Calculated properties

Ta2GaAl (C2) by GGA-PBEsol => volume of the conventional unit cell (8 atoms) 129.3 Å³, volume per atom 16.16 Å³
HfGeSi2O8 (C222) by GGA-PBE => unit-cell volume (24 atoms) 256.9 Å³, volume per atom 10.70 Å³
Ti6PdAu (Pm-3) by r²SCAN => cell volume V (8 atoms) 130.4 Å³
NbV4Mo (F-43m) by r²SCAN => unit cell volume (24 atoms) 350.9 Å³
Ta2CrB2 (P4/mbm) by GGA-PBEsol => conventional cell volume 111.3 Å³, number of formula units Z 2
Ta2O5 (I4/mmm) by r²SCAN => conventional cell volume 264.5 Å³, number of atoms in the cell 14, volume per atom 18.89 Å³
Cu2SeCl (I-42d) by r²SCAN => cell volume (16 atoms) 322.2 Å³, volume per atom 20.14 Å³
Ni2SSe (P4mm) by LDA (remark: doubtful: it relaxed to a cell whose proportions differ from the given one's by over 8%) => unit cell volume 60.87 Å³, number of formula units Z 1
CaCuIn2 (Cmcm) by LDA => volume of the unit cell 330.9 Å³, number of atoms in the cell 16, volume per atom 20.68 Å³
CaMg2N2 (P-3m1) by LDA => volume of the unit cell (5 atoms) 62.96 Å³
VCu2Zn (I4/mmm) by r²SCAN => conventional cell volume (16 atoms) 201.8 Å³, volume per atom 12.61 Å³
NaGaGeS4 (I-4) by GGA-PBEsol => volume of the unit cell (14 atoms) 333.5 Å³